Q: What does r2SCAN+U give for In3CrF6 [P4/mnc]?
A: The electron density-of-states effective mass is 0.47 m_e, the effective density of states in the conduction band at 300 K is 8.2e+18 per cm³, the gap to the next-higher conduction band in the same spin channel is 0.11 eV, the effective hole mass is 2.0 m_e, the mdh* is 2.1 m_e and the Nv at 300 K is 7.8e+19 per cm³.

Task: estimate the r2SCAN result for LiAuGa₂Se₄ [#82].
Answer: electron density-of-states effective mass 0.14 m_e, effective density of states in the conduction band at 300 K 1.3e+18 per cm³, energy separation to the next conduction band 1.76 eV, effective hole mass 1.2 m_e, mdh* 2.2 m_e and Nv at 300 K 8.1e+19 per cm³

Q: What does r2SCAN give for Cs2Hf2O5 [C2/m]?
A: The electron density-of-states effective mass is 0.45 m_e, the effective density of states in the conduction band at 300 K is 7.5e+18 per cm³, the energy separation to the next conduction band is 0.89 eV, the effective hole mass is 4.1 m_e, the mdh* is 5.7 m_e and the Nv at 300 K is 3.4e+20 per cm³.

Task: estimate the r2SCAN+rVV10 result for AgPuBr4 [C2/m].
Answer: electron density-of-states effective mass 22 m_e, effective density of states in the conduction band at 300 K 2.6e+21 per cm³, gap to the next-higher conduction band in the same spin channel 0.12 eV, mdh* 28 m_e, Nv at 300 K 3.7e+21 per cm³ and spacing between the uppermost valence band and the next one of like spin 0.07 eV

Task: estimate the r2SCAN result for La₆ReO₁₂ [#148].
Answer: electron density-of-states effective mass 9.5 m_e, effective density of states in the conduction band at 300 K 7.3e+20 per cm³, gap to the next-higher conduction band in the same spin channel 0.00 eV, absolute energy difference between the majority- and minority-spin conduction band edges 0.31 eV, effective hole mass 10 m_e and mdh* 4.6 m_e

Q: What does r2SCAN give for SrAlSnH [#156]?
A: The electron density-of-states effective mass is 1.3 m_e, the effective density of states in the conduction band at 300 K is 3.8e+19 per cm³, the energy separation to the next conduction band is 1.00 eV, the effective hole mass is 0.27 m_e, the mdh* is 0.50 m_e and the Nv at 300 K is 9e+18 per cm³.

Task: estimate the r2SCAN+U result for Sr₂MnSn₂O₈ [#12].
Answer: electron density-of-states effective mass 6.0 m_e, effective density of states in the conduction band at 300 K 3.7e+20 per cm³, gap to the next-higher conduction band in the same spin channel 0.17 eV, effective hole mass 3.7 m_e, mdh* 5.9 m_e and Nv at 300 K 3.6e+20 per cm³

Task: estimate the r2SCAN result for EuMoO₄Cl [#2].
Answer: electron density-of-states effective mass 13 m_e, effective density of states in the conduction band at 300 K 1.1e+21 per cm³, gap to the next-higher conduction band in the same spin channel 0.00 eV, absolute energy difference between the majority- and minority-spin conduction band edges 3.07 eV, effective hole mass 3.7 m_e and mdh* 5.5 m_e

Q: What does r2SCAN+rVV10 give for LiNpCl₆ [#148]?
A: The electron density-of-states effective mass is 14 m_e, the effective density of states in the conduction band at 300 K is 1.3e+21 per cm³, the gap to the next-higher conduction band in the same spin channel is 0.00 eV, the absolute energy difference between the majority- and minority-spin conduction band edges is 0.75 eV, the effective hole mass is 6.6 m_e and the mdh* is 9.4 m_e.

Task: estimate the r2SCAN+rVV10 result for Rb₄Te₂S₅ [#8].
Answer: electron density-of-states effective mass 1.1 m_e, effective density of states in the conduction band at 300 K 2.7e+19 per cm³, energy separation to the next conduction band 0.42 eV, effective hole mass 14 m_e, mdh* 13 m_e and Nv at 300 K 1.2e+21 per cm³

Q: What does r2SCAN give for β-BaB₄O₇?
A: The electron density-of-states effective mass is 2.5 m_e, the effective density of states in the conduction band at 300 K is 1e+20 per cm³, the energy separation to the next conduction band is 0.01 eV, the effective hole mass is 4.4 m_e, the mdh* is 9.7 m_e and the Nv at 300 K is 7.6e+20 per cm³.

Task: estimate the r2SCAN+rVV10 result for C₉H₇FN₂O [#19].
Answer: electron density-of-states effective mass 9.8 m_e, effective density of states in the conduction band at 300 K 7.7e+20 per cm³, energy separation to the next conduction band 0.00 eV, effective hole mass 3.8 m_e, mdh* 7.4 m_e and Nv at 300 K 5e+20 per cm³

Q: What does r2SCAN give for Li8CoN3 [C2/m]?
A: The electron density-of-states effective mass is 0.55 m_e, the effective density of states in the conduction band at 300 K is 1e+19 per cm³, the gap to the next-higher conduction band in the same spin channel is 0.44 eV, the effective hole mass is 2.2 m_e, the mdh* is 5.6 m_e and the Nv at 300 K is 3.3e+20 per cm³.

Q: What does r2SCAN give for olivine-type CaYGaO4 [Pnma]?
A: The electron density-of-states effective mass is 0.45 m_e, the effective density of states in the conduction band at 300 K is 7.7e+18 per cm³, the energy separation to the next conduction band is 1.03 eV, the effective hole mass is 3.0 m_e, the mdh* is 7.4 m_e and the Nv at 300 K is 5.1e+20 per cm³.

Task: estimate the r2SCAN+rVV10 result for Na2BaNpBr8 [P2/m].
Answer: electron density-of-states effective mass 21 m_e, effective density of states in the conduction band at 300 K 2.4e+21 per cm³, gap to the next-higher conduction band in the same spin channel 0.03 eV, effective hole mass 1.4 m_e, mdh* 4.0 m_e and Nv at 300 K 2e+20 per cm³

Task: estimate the r2SCAN result for Y2MnO2Se2 [P-4m2].
Answer: electron density-of-states effective mass 3.0 m_e, effective density of states in the conduction band at 300 K 1.3e+20 per cm³, gap to the next-higher conduction band in the same spin channel 0.13 eV, effective hole mass 1.3 m_e, mdh* 2.6 m_e and Nv at 300 K 1.1e+20 per cm³